Compound; Symmetry; Method; Result
BaCuO2; Cmcm; GGA-PBEsol; unit cell volume (16 atoms) 257.4 Å³
Mg2Pb4S5Se; Pmm2; BEEF-vdW; "volume of the conventional unit cell 302.0 Å³; number of formula units Z 1"
BHf3N2; Cmcm; GGA-PBEsol; "cell volume 283.9 Å³; number of atoms in the cell 24"
K6MgPbS12Sc4; P-1; HSE; cell volume (24 atoms) 562.3 Å³
Sn3GeSi2; Imm2; SG4; "unit cell volume 326.2 Å³; number of formula units Z 2"
YSc2N3; C2/m; PET-OMat-S (machine-learned potential); "cell volume V 302.4 Å³; number of atoms in the cell 24"
WV; Pm-3m; HSEsol; "unit cell volume (2 atoms) 27.96 Å³; volume per atom 13.98 Å³"
Hg2Sn2AsSb3; C2; LDA; "volume of the unit cell 505.5 Å³; number of atoms in the cell 16; volume per atom 31.60 Å³"
I4TiZr; Cm; rVV10; "unit-cell volume 379.4 Å³; number of formula units Z 2"
AuCa2Pd3Si4; C222; PET-MAD-S 1.6 (machine-learned potential); "unit cell volume (20 atoms) 353.8 Å³; volume per atom 17.69 Å³"
ordered In0.4Ga0.2Al0.4P0.6Sb0.4; Cm; GGA-PBEsol; "volume of the unit cell 507.3 Å³; number of atoms in the cell 20; volume per atom 25.36 Å³"
O3TiTl2; P-1; HSEsol; cell volume (12 atoms) 224.8 Å³
ordered Hf0.5Zr0.5O2; P-4m2; GGA-PBE; "cell volume V 68.66 Å³; number of atoms in the cell 6"
NNb; P6_3mc; GGA-PBE; "volume of the conventional unit cell (Z = 2) 52.59 Å³; volume per atom 13.15 Å³"
CaFe2Na2O5; C2; r²SCAN+U; conventional cell volume (Z = 4) 444.4 Å³
NiIr2F9; P321; r²SCAN; "unit cell volume 153.0 Å³; number of formula units Z 1"
ordered Ga4P2.5Sb0.5Bi; R3m; GGA-PBEsol; cell volume (hexagonal axes, 48 atoms) 1140 Å³
Pb3SeTe2; P-3m1; GFN1-xTB (tight binding); unit cell volume (Z = 1) 171.8 Å³
Cl2F2Rb2Sn; Pnma; r²SCAN+rVV10; unit-cell volume (28 atoms) 726.9 Å³
AlLiTe2; I-42d; LDA; "unit-cell volume 454.2 Å³; number of formula units Z 4"
GeO4Th; I4_1/amd; GGA-PBEsol; "volume of the conventional unit cell 342.1 Å³; number of formula units Z 4; volume per atom 14.25 Å³"
Ni2RhTi; I4/mmm; GGA-PBEsol; "conventional cell volume 97.60 Å³; number of atoms in the cell 8"
Au4Pt; I4/mmm; r²SCAN; unit-cell volume (10 atoms) 170.4 Å³
MgN2Sn; I4_1/amd; HSE; "volume of the unit cell (16 atoms) 176.9 Å³; volume per atom 11.05 Å³"
F6NaSb; Fm-3m; AM05; unit-cell volume (32 atoms) 597.9 Å³
AuBa2Ir; R3m; r²SCAN; "volume of the unit cell (hexagonal axes, Z = 3) 465.7 Å³; volume per atom 38.81 Å³"
Cl2Mg; P6_3/mmc; PBEsol+D3(BJ); cell volume (Z = 2) 148.6 Å³
Cd2Zn3S5; R3m; GGA-PBEsol; cell volume (hexagonal axes, 30 atoms) 640.7 Å³
Ge7Sn; Cm; PET-MAD-S 1.6 (machine-learned potential); "volume of the unit cell 392.0 Å³; number of formula units Z 2"
B2 RuTi; -; r²SCAN; cell volume (Z = 1) 28.95 Å³
hexagonal InNi3; -; GGA-PBEsol; unit cell volume (Z = 2) 100.0 Å³
As4CoFe3Li4; P-42m; r²SCAN; unit cell volume (Z = 1) 196.3 Å³